Computed values

r2SCAN meta-GGA gives PrCl2F [#194] (remark: 4f levels left out) a constant-volume temperature coefficient of the bandgap at 300 K of -0.79 meV/K, an electron-phonon zero-point renormalization of the band gap (fixed lattice) of -287 meV and a fixed-lattice el-ph ΔEg(300 K) including ZPR of -429 meV.

r2SCAN meta-GGA predicts that stannite Cu2HgGeS4 [I-42m] has a dE_g/dT due to thermal expansion at 300 K of -0.15 meV/K, a lattice expansion contribution to the zero-point renormalization of the band gap of -23 meV and a thermal expansion (TE) correction to the static-lattice bandgap at 300 K of -56 meV.

r2SCAN meta-GGA gives chalcopyrite GaAlAs2 a constant-volume temperature coefficient of the bandgap at 300 K of -0.39 meV/K, an electron-phonon zero-point renormalization of the band gap (fixed lattice) of -65 meV and a fixed-lattice el-ph ΔEg(300 K) including ZPR of -146 meV.

r2SCAN meta-GGA gives Ga2Te5 [#87] a temperature coefficient of the band gap at 300 K of -0.39 meV/K, a zero-point renormalization of the band gap of -41 meV, a band gap renormalization at 300 K of -131 meV, an Eg(300 K) − Eg(0 K) of -90 meV and a mean optical dielectric constant of 13.10.

r2SCAN meta-GGA gives ZnSe a temperature coefficient of the band gap at 300 K of -0.45 meV/K, a zero-point renormalization of the band gap of -78 meV, a band gap renormalization at 300 K of -173 meV, an Eg(300 K) − Eg(0 K) of -95 meV and a mean optical dielectric constant of 6.40. Experiment gives it an electronic permittivity of 5.9 (cubic).

r2SCAN meta-GGA predicts that BaSrTi2O6 [#107] has a constant-volume temperature coefficient of the bandgap at 300 K of 0.30 meV/K, an electron-phonon zero-point renormalization of the band gap (fixed lattice) of -354 meV and a fixed-lattice el-ph ΔEg(300 K) including ZPR of -250 meV.

r2SCAN meta-GGA predicts that Ge4Se3S [#2] has a constant-volume temperature coefficient of the bandgap at 300 K of -0.21 meV/K, an electron-phonon zero-point renormalization of the band gap (fixed lattice) of -51 meV and a fixed-lattice el-ph ΔEg(300 K) including ZPR of -90 meV.

r2SCAN meta-GGA gives hexagonal ZnS a dE_g/dT due to thermal expansion at 300 K of -0.11 meV/K, a lattice expansion contribution to the zero-point renormalization of the band gap of -27 meV and a thermal expansion (TE) correction to the static-lattice bandgap at 300 K of -45 meV.